Calculated properties

Task: estimate the r²SCAN+rVV10 with HSE06 band edges result for Te on Zn's site in Cd3ZnTe4 (space group I-42m) (remark: further charges may be stable).
Answer: 0–0 transition energy for electron capture starting from charge state +1 1.22 eV, d_FC (electron capture, initial charge state +1) 0.39 eV, mean energy of the phonons coupled to electron capture by a center of charge +1 14 meV, lower bound on the Huang–Rhys factor S for electron capture in charge state +1 27.5, classical CC-diagram barrier to nonradiative electron trapping by a defect of charge +1 0.44 eV and E_em (radiative e⁻ capture, initial charge +1) 0.83 eV

Task: estimate the r²SCAN+rVV10 shifted to the HSE06 gap result for K4RhSbCl12 (space group P4/mmm).
Answer: theoretical offset of the absorption onset above the band gap 0.29 eV, optical absorption coefficient for vertical transitions at a wavelength of 589 nm 6.2 per μm and η_max of an ideal 0.5 μm thick solar cell (direct transitions only) 17.7 %

Task: estimate the DFT-HSE06 result for Ca2Ag3F8 (space group C2/m).
Answer: theoretical band gap 0.00 eV

Task: estimate the DFT-r2SCAN result for SrMgAu2Si (space group I-4m2).
Answer: Sr 4d partial density of states at the Fermi level per eV per Sr atom 0.52, Au 5d partial density of states at the Fermi level per eV per Au atom 0.095 and Si 3p partial density of states at the Fermi level per eV per Si atom 0.68

Task: estimate the BEEF-vdW result for C6H8Cl2N2Pd (space group P2/c).
Answer: electron effective mass m* 1.77 m0

Q: What does HSE06 with spin–orbit coupling give for negative charge carriers (e⁻) in BaZrO3 (space group I4/mcm)?
A: The S at carrier concentration 1e+18 cm⁻³ and T = 600 K is -627 μV/K, the S at carrier concentration 1e+19 cm⁻³ and T = 600 K is -430 μV/K, the S at carrier concentration 1e+20 cm⁻³ and T = 600 K is -240 μV/K and the S at carrier concentration 1e+21 cm⁻³ and T = 600 K is -91 μV/K.

Q: What does DFT-r2SCAN give for Li3AlSiO5 (space group Pna2_1) (remark: without LO-TO splitting)?
A: The highest optical phonon frequency at Γ is 1059 1/cm.

Q: What does r²SCAN+rVV10 give for Ba2MnTiSe6 (space group P-3m1) (remark: has imaginary modes; without LO-TO splitting)?
A: The highest optical phonon frequency at Γ is 303 1/cm.